Holes in Ag$_2$GeSeS$_2$ (Cmc2$_1$) was studied in r2SCAN with spin–orbit coupling (remark: The undoped crystal's own electrons and holes change the coefficient by 10 μV/K or more up to 10¹⁹ per cm³ at 900 K, and the second set's often at heavier doping and lower temperature too. Those values hang on the gap, and on giving electrons and holes the same relaxation time. r2SCAN usually makes a gap too narrow. HSE06 gives these bands a gap of 1.45 eV), where its Seebeck coefficient α for a doping density of 1e+18/cm³ at 300 K equals 560 uV/K, its Seebeck coefficient α for a doping density of 1e+19/cm³ at 300 K equals 365 uV/K, its Seebeck coefficient α for a doping density of 1e+20/cm³ at 300 K equals 190 uV/K and its Seebeck coefficient α for a doping density of 1e+21/cm³ at 300 K equals 68 uV/K. PtTeS (P3m1) was studied in r2SCAN+rVV10, where its position of the reflectivity dip equals 720 nm and its reflectance at the dip minimum equals 53 %. the mercury tin selenide HgSnSe (Cmme) (+2% (001) biaxial strain, out-of-plane dimension fixed) was studied in rVV10 (remark: without LO-TO splitting), where its ω$_{max}$(Γ) equals 146 cm⁻¹. Within r2SCAN+U+rVV10, the neptunium vanadium iodide NpVI$_6$ (P$\bar{3}$1m) is found to have an avg. Bader charge (Np) of 1.85 e, an avg. Bader charge (V) of 1.24 e and an avg. Bader charge (I) of -0.51 e. EuYSi$_4$N$_7$ (P6$_3$mc) was studied in HSE06 hybrid DFT, where its calculated direct band gap equals 2.78 eV. Within r2SCAN meta-GGA, gahnite (ZnAl$_2$O$_4$) is found to have a conduction band edge slope dE_c/dT at 300 K with fixed lattice parameters of -0.19 meV/K, a CBM ZPR (fixed lattice) of -197 meV and an electron–phonon renormalisation of the conduction band minimum at 300 K with fixed lattice parameters of -222 meV. Sc$_3$Zr$_3$Ru$_3$CuPt$_2$ (Imm2) was studied in DFT (PBEsol), where its mass per unit volume equals 9.562 g/cm3, its mean nearest-neighbour distance equals 2.782 Å, its lattice constant a equals 4.564 Å, its b-axis lattice constant equals 13.71 Å, its length of lattice vector c equals 6.471 Å and its mean nearest-neighbour (NN) distance of platinum for a coordination number of 8 equals 2.810 Å. Within r2SCAN with HSE06 band edges, substitutional fluorine on the oxygen site (FO) in strontium calcium hafnium oxide SrCa$_3$Hf$_4$O$_{12}$ (Pm) (1b (0.09 0.5 0.49), allowed μ$_i$ giving the lowest defect E$_{form}$) is found to have a ΔE$_f$(q = +1) with the Fermi energy at the VBM of -4.13 eV and a ΔE$_f$(q = -1) with the Fermi energy at the VBM of 7.85 eV. Within r2SCAN+rVV10, WCu3As4 (Cmc21) is found to have a net magnetization of 0.00 μB per atom. Within r2SCAN meta-GGA, the (100) surface of ZrAu3 (Pmmn) (9.6 Å film) is found to have a workfunction of 4.61 eV. The neutral iridium vacancy (VIr) (site 1 of 2) in lithium iridium silver oxide LiIr$_2$AgO$_6$ (R3) (40-atom supercell) was studied in DFT-LDA, where its electronic DOS in a window of about ±0.4 eV centered on the Fermi energy equals 0.604 states/eV per atom. Within r2SCAN meta-GGA, the barium copper fluoride Ba$_2$Cu$_2$F$_7$ (P$\bar{1}$) is found to have a C45 of -5.5 GPa, a C46 of 1.4 GPa and a C56 of 3.2 GPa.